We ran DFT-r2SCAN on CeB2C (R-3m) and found that its unscreened plasma energy of free electrons is 2.16 eV, its least unscreened plasma energy over polarisations is 1.56 eV, its lowest plasmon is 17.23 eV, its sunlight absorbed by an opaque piece is 51 %, its daylight through a 10 nm film is 28 % and its width of hyperbolic range is 0.00 eV.

When Sr2Ir2ZnGa (Ibam) is calculated with DFT-r2SCAN, the unscreened plasma energy of free electrons is 3.35 eV, the least unscreened plasma energy over polarisations is 1.49 eV, the lowest plasmon is 5.96 eV, the plasmonic quality −ε1/ε2 at 633 nm is 0.07, the sunlight absorbed by an opaque piece is 42 % and the daylight through a 10 nm film is 24 %.

We ran DFT-r2SCAN on Ag8Au2Ga (C2/m) and found that its unscreened plasma energy of free electrons is 7.23 eV, its least unscreened plasma energy over polarisations is 6.87 eV, its plasmonic quality −ε1/ε2 at 633 nm is 3.7, its sunlight absorbed by an opaque piece is 15 %, its daylight through a 10 nm film is 48 % and its width of hyperbolic range is 0.00 eV.

When BaMg₉Ag₂ (#141) is calculated with DFT-r2SCAN, the unscreened plasma energy of free electrons is 3.24 eV, the least unscreened plasma energy over polarisations is 2.42 eV, the lowest plasmon is 9.52 eV, the plasmonic quality −ε1/ε2 at 633 nm is 0.87, the sunlight absorbed by an opaque piece is 25 % and the daylight through a 10 nm film is 24 %.

We ran DFT-r2SCAN on Ca₃AuGa₂ (#65) and found that its unscreened plasma energy of free electrons is 5.70 eV, its least unscreened plasma energy over polarisations is 5.33 eV, its lowest plasmon is 11.40 eV, its plasmonic quality −ε1/ε2 at 633 nm is 0.97, its sunlight absorbed by an opaque piece is 30 % and its daylight through a 10 nm film is 42 %.

We ran DFT-r2SCAN on Sc₂HfSi₂ (#127) and found that its unscreened plasma energy of free electrons is 3.11 eV, its least unscreened plasma energy over polarisations is 3.01 eV, its lowest plasmon is 16.45 eV, its sunlight absorbed by an opaque piece is 49 %, its daylight through a 10 nm film is 31 % and its width of hyperbolic range is 0.00 eV.

We ran DFT-r2SCAN on Ca₂Pd₃AuIn₂ (#156) and found that its unscreened plasma energy of free electrons is 5.58 eV, its least unscreened plasma energy over polarisations is 4.29 eV, its lowest plasmon is 10.56 eV, its plasmonic quality −ε1/ε2 at 633 nm is 1.0, its sunlight absorbed by an opaque piece is 30 % and its daylight through a 10 nm film is 46 %.

When Ta₃CoAl₂C (#227) is calculated with DFT-r2SCAN, the unscreened plasma energy of free electrons is 2.31 eV, the lowest plasmon is 20.54 eV, the sunlight absorbed by an opaque piece is 45 %, the daylight through a 10 nm film is 22 % and the mean interband ε2 from 800 to 2500 nm is 41.

When Ti₆FeRh (#139) is calculated with DFT-r2SCAN, the unscreened plasma energy of free electrons is 3.71 eV, the least unscreened plasma energy over polarisations is 2.87 eV, the lowest plasmon is 15.98 eV, the sunlight absorbed by an opaque piece is 40 %, the daylight through a 10 nm film is 19 % and the width of hyperbolic range is 0.00 eV.

We ran DFT-r2SCAN on PtGe₄ (#125) and found that its unscreened plasma energy of free electrons is 5.45 eV, its least unscreened plasma energy over polarisations is 5.34 eV, its lowest plasmon is 17.77 eV, its plasmonic quality −ε1/ε2 at 633 nm is 0.21, its sunlight absorbed by an opaque piece is 30 % and its daylight through a 10 nm film is 12 %.

When Ti₄ZnSi₇ (#119) is calculated with DFT-r2SCAN, the unscreened plasma energy of free electrons is 2.70 eV, the least unscreened plasma energy over polarisations is 1.71 eV, the lowest plasmon is 18.81 eV, the sunlight absorbed by an opaque piece is 46 %, the daylight through a 10 nm film is 19 % and the width of hyperbolic range is 0.00 eV.

We ran DFT-r2SCAN on VNiRh₂ (#123) and found that its unscreened plasma energy of free electrons is 4.37 eV, its least unscreened plasma energy over polarisations is 3.94 eV, its lowest plasmon is 9.49 eV, its plasmonic quality −ε1/ε2 at 633 nm is 0.24, its sunlight absorbed by an opaque piece is 30 % and its daylight through a 10 nm film is 8 %.

When Ca₃Mg₄Pd₄ (#71) is calculated with DFT-r2SCAN, the unscreened plasma energy of free electrons is 4.18 eV, the least unscreened plasma energy over polarisations is 3.66 eV, the lowest plasmon is 8.64 eV, the plasmonic quality −ε1/ε2 at 633 nm is 1.2, the sunlight absorbed by an opaque piece is 29 % and the daylight through a 10 nm film is 41 %.

We ran DFT-r2SCAN on La₂RhIrGa₄ (#38) and found that its unscreened plasma energy of free electrons is 3.74 eV, its least unscreened plasma energy over polarisations is 3.47 eV, its lowest plasmon is 13.80 eV, its plasmonic quality −ε1/ε2 at 633 nm is 0.05, its sunlight absorbed by an opaque piece is 43 % and its daylight through a 10 nm film is 25 %.

We ran DFT-r2SCAN on Zr₆RhBi (#200) and found that its unscreened plasma energy of free electrons is 3.04 eV, its lowest plasmon is 16.47 eV, its plasmonic quality −ε1/ε2 at 633 nm is 0.59, its sunlight absorbed by an opaque piece is 34 %, its daylight through a 10 nm film is 23 % and its mean interband ε2 from 800 to 2500 nm is 56.

We ran DFT-r2SCAN on CoAl5 (Pmma) and found that its unscreened plasma energy of free electrons is 5.30 eV, its least unscreened plasma energy over polarisations is 4.21 eV, its lowest plasmon is 16.88 eV, its plasmonic quality −ε1/ε2 at 633 nm is 0.02, its sunlight absorbed by an opaque piece is 34 % and its daylight through a 10 nm film is 13 %.

When HfRhPtAl (#119) is calculated with DFT-r2SCAN, the unscreened plasma energy of free electrons is 2.66 eV, the least unscreened plasma energy over polarisations is 2.02 eV, the lowest plasmon is 17.37 eV, the sunlight absorbed by an opaque piece is 47 %, the daylight through a 10 nm film is 18 % and the width of hyperbolic range is 0.00 eV.

When Sc₃Pd₇ (#12) is calculated with DFT-r2SCAN, the unscreened plasma energy of free electrons is 3.63 eV, the least unscreened plasma energy over polarisations is 3.52 eV, the lowest plasmon is 9.56 eV, the sunlight absorbed by an opaque piece is 47 %, the daylight through a 10 nm film is 19 % and the width of hyperbolic range is 0.00 eV.

When LaIrP (#198) is calculated with DFT-r2SCAN, the unscreened plasma energy of free electrons is 1.59 eV, the lowest plasmon is 15.12 eV, the sunlight absorbed by an opaque piece is 50 %, the daylight through a 10 nm film is 20 % and the mean interband ε2 from 800 to 2500 nm is 22.

We ran DFT-r2SCAN on NbRhSi (Pnma) and found that its unscreened plasma energy of free electrons is 1.77 eV, its least unscreened plasma energy over polarisations is 1.66 eV, its lowest plasmon is 21.96 eV, its sunlight absorbed by an opaque piece is 43 %, its daylight through a 10 nm film is 18 % and its width of hyperbolic range is 0.00 eV.

When CoNi₂Zn (#65) is calculated with DFT-r2SCAN, the unscreened plasma energy of free electrons is 5.88 eV, the least unscreened plasma energy over polarisations is 5.14 eV, the lowest plasmon is 11.35 eV, the plasmonic quality −ε1/ε2 at 633 nm is 0.47, the sunlight absorbed by an opaque piece is 32 % and the daylight through a 10 nm film is 22 %.

We ran DFT-r2SCAN on TbAuSn (P63mc) and found that its unscreened plasma energy of free electrons is 1.60 eV, its least unscreened plasma energy over polarisations is 1.07 eV, its lowest plasmon is 13.38 eV, its sunlight absorbed by an opaque piece is 49 %, its daylight through a 10 nm film is 14 % and its width of hyperbolic range is 0.00 eV.

We ran DFT-r2SCAN on Mo₄GaAlC₂ (#187) and found that its unscreened plasma energy of free electrons is 4.90 eV, its least unscreened plasma energy over polarisations is 2.50 eV, its lowest plasmon is 22.39 eV, its plasmonic quality −ε1/ε2 at 633 nm is 0.30, its sunlight absorbed by an opaque piece is 43 % and its daylight through a 10 nm film is 37 %.

When SrAu₂GaAl (#129) is calculated with DFT-r2SCAN, the unscreened plasma energy of free electrons is 5.17 eV, the least unscreened plasma energy over polarisations is 3.25 eV, the lowest plasmon is 8.63 eV, the plasmonic quality −ε1/ε2 at 633 nm is 1.1, the sunlight absorbed by an opaque piece is 27 % and the daylight through a 10 nm film is 30 %.